[r²SCAN+rVV10 shifted to the HSE06 gap] Cs3La3ZrSe8 (space group No. 166): computed onset above band gap = 0.31 eV, onset of direct absorption at 10 per μm = 2.98 eV, direct absorption at 589 nm = 0.00 per μm, efficiency of an ideal solar cell 0.5 μm thick by direct absorption = 8.7 %
[r²SCAN+rVV10 shifted to the HSE06 gap] Cs2Er2HfTe6 (space group No. 12) (remark: 4f levels left out): computed onset above band gap = 0.70 eV, onset of direct absorption at 10 per μm = 2.32 eV, direct absorption at 589 nm = 0.74 per μm, efficiency of an ideal solar cell 0.5 μm thick by direct absorption = 12.7 %
[r²SCAN+rVV10 shifted to the HSE06 gap] LaZn3Sb3 (space group No. 194): computed onset above band gap = 0.45 eV, onset of direct absorption at 10 per μm = 1.64 eV, direct absorption at 589 nm = 33 per μm, efficiency of an ideal solar cell 0.5 μm thick by direct absorption = 2.5 %
[r²SCAN+rVV10 shifted to the HSE06 gap] Ag2TcI6 (space group No. 148): computed onset above band gap = 0.09 eV, onset of direct absorption at 10 per μm = 1.53 eV, direct absorption at 589 nm = 18 per μm, efficiency of an ideal solar cell 0.5 μm thick by direct absorption = 30.6 %
[r²SCAN+rVV10 shifted to the HSE06 gap] TlAg2TcCl8 (space group No. 2): computed onset above band gap = 0.46 eV, onset of direct absorption at 10 per μm = 1.23 eV, direct absorption at 589 nm = 16 per μm, efficiency of an ideal solar cell 0.5 μm thick by direct absorption = 16.7 %
[r²SCAN+U shifted to the HSE06 gap] TbCrO4 (space group I41/a) (remark: 4f levels left out): computed onset above band gap = 0.45 eV, onset of direct absorption at 10 per μm = 2.67 eV, direct absorption at 589 nm = 0.00 per μm, efficiency of an ideal solar cell 0.5 μm thick by direct absorption = 6.2 %
[r²SCAN shifted to the HSE06 gap] BaGeReO6 (space group P312): computed onset above band gap = 0.18 eV, onset of direct absorption at 10 per μm = 2.40 eV, direct absorption at 589 nm = 0.00 per μm, efficiency of an ideal solar cell 0.5 μm thick by direct absorption = 15.5 %
[r²SCAN+rVV10 shifted to the HSE06 gap] TlTbSe2 (space group No. 166) (remark: 4f levels left out): computed onset above band gap = 1.02 eV, onset of direct absorption at 10 per μm = 3.35 eV, direct absorption at 589 nm = 0.00 per μm, efficiency of an ideal solar cell 0.5 μm thick by direct absorption = 4.9 %
[r²SCAN shifted to the HSE06 gap] tetragonal perovskite TiSnO3: computed onset above band gap = 1.23 eV, onset of direct absorption at 10 per μm = 3.60 eV, direct absorption at 589 nm = 0.00 per μm, efficiency of an ideal solar cell 0.5 μm thick by direct absorption = 1.1 %
[r²SCAN+U shifted to the HSE06 gap] La4Ni3O8 (space group No. 139): computed onset above band gap = 0.27 eV, onset of direct absorption at 10 per μm = 1.75 eV, efficiency of an ideal solar cell 0.5 μm thick by direct absorption = 21.3 %
[r²SCAN shifted to the HSE06 gap] KCd2Zn2P3 (space group No. 166): computed onset above band gap = 0.07 eV, onset of direct absorption at 10 per μm = 2.49 eV, direct absorption at 589 nm = 3.5 per μm, efficiency of an ideal solar cell 0.5 μm thick by direct absorption = 28.4 %
[r²SCAN shifted to the HSE06 gap] Na4US5 (space group No. 87): computed onset above band gap = 0.11 eV, onset of direct absorption at 10 per μm = 2.37 eV, direct absorption at 589 nm = 0.00 per μm, efficiency of an ideal solar cell 0.5 μm thick by direct absorption = 17.6 %